Calculated properties

SG4 run on BaSrBiTaO₆ in R3, #146 finished: effective mass of electrons = 0.62 m_0
r²SCAN+U run on BaNiAtO₆ in C2, #5 finished: effective mass of electrons = 3.30 m_0
r²SCAN+rVV10 run on SrYAgTe2S in Cmcm finished: effective mass of electrons = 0.53 m_0
DFT-r2SCAN run on InGaAl3Sb5 in Cm (remark: doubtful) finished: effective mass of electrons = 0.17 m_0